When P63/mmc AuSn(10-10) on P21/c SrNb2O6(101) is calculated with r²SCAN+rVV10 (remark: this method failed a lab check: work of separation), the ideal work of separation is 0.46 J/m².
We ran r²SCAN+rVV10 with HSE06 band edges on Pm-3m HoHg(110) on R-3m Bi2Se3(0001) (remark: this method failed a lab check: a barrier's change between two metals on one substrate; 4f levels left out) and found that its p-type Schottky barrier is 1.13 eV.
We ran r2SCAN meta-GGA on TiPtCuIn in F-43m, No. 216 and found that its absorptive part of the interband relative permittivity at 0.5 eV is 0.17, its absorptive part of the interband relative permittivity at 0.75 eV is 0.29, its absorptive part of the interband relative permittivity at 1 eV is 29, its absorptive part of the interband relative permittivity at 1.25 eV is 63, its absorptive part of the interband relative permittivity at 1.5 eV is 25 and its absorptive part of the interband relative permittivity at 2 eV is 15.
We ran r2SCAN meta-GGA on the dilute limit of Al doping in ZrSn2 in Fddd, No. 70 (remark: it replaces Sn; with a chemical potential of -0.11 eV for the replaced atom) and found that its heat of solution with respect to the pure elemental solute is 0.06 eV.